crystal, space group, case, theory, remark, result
Cu2SnSeS2, Cmc21, electrons, r2SCAN with spin–orbit coupling, "The undoped crystal's own electrons and holes change the coefficient by 10 μV/K or more up to 10¹⁸ per cm³ at 300 K, up to 10¹⁹ at 600 K and up to 10²⁰ at 900 K, and the second set's often at heavier doping and lower temperature too. Those values hang on the gap, and on giving electrons and holes the same relaxation time. r2SCAN usually makes a gap too narrow. HSE06 gives these bands a gap of 0.60 eV", thermopower S with 1e+18 carriers/cm³ at 600 K -61 uV/K; thermopower S with 1e+19 carriers/cm³ at 600 K -88 uV/K; thermopower S with 1e+20 carriers/cm³ at 600 K -124 uV/K
SiSe2, I4/mcm, "V_Se, in the growth limit that most favours this defect", r2SCAN+rVV10 with HSE06 band edges, -, formation energy with the Fermi level at midgap 1.65 eV
Y3Bi5O12, I-43m, -, r²SCAN, signs depend on the cell's orientation, ionic contribution to the electro-optic coefficient r41 -1.32 pm/V
Si4GeSn3, P2, +1.2% uniaxial strain along [001], r²SCAN, -, cell volume per atom 25.7 Å^3/atom
Zr6NS, R32, -, r²SCAN, -, perceptual lightness L* 77; CIELAB a* 0.00; b* value 1; chroma (C*_ab) 1
AgCd2GaS4, Pmn21, -, r²SCAN, -, mean net atomic charge of Ag from Bader analysis 0.43 e; mean net atomic charge of Cd from Bader analysis 0.95 e; mean net atomic charge of Ga from Bader analysis 1.34 e; mean net atomic charge of S from Bader analysis -0.92 e
Cd2Hg2ZnSe5, Imm2, -, PET-OMat-S (machine-learned potential), -, cell volume per atom 28.9 Å^3/atom
Ti3Ni2IrGa3, P-62m, -, r²SCAN, -, ε_2 at 3 eV excluding the intraband (Drude) term 20; ε_2 at 5 eV excluding the intraband (Drude) term 8.5
Ta2Fe3Co, P63/mmc, -, r²SCAN, -, shear elastic modulus 90 GPa; Young's modulus E 233 GPa
Y5Mg4Pd2, Pbam, -, r²SCAN, -, ΔH_f -0.43 eV atom⁻¹
RbPtTeO6, P312, -, r²SCAN, -, distance between the nearest tellurium and oxygen atoms 1.95 angstrom; distance between the nearest platinum and oxygen atoms 1.98 angstrom; distance between the nearest rubidium and oxygen atoms 2.89 angstrom
YAgO2, P63/mmc, n-type conduction, r2SCAN with spin–orbit coupling, -, thermopower S with 1e+18 carriers/cm³ at 300 K -446 uV/K; thermopower S with 1e+19 carriers/cm³ at 300 K -253 uV/K; thermopower S with 1e+20 carriers/cm³ at 300 K -93 uV/K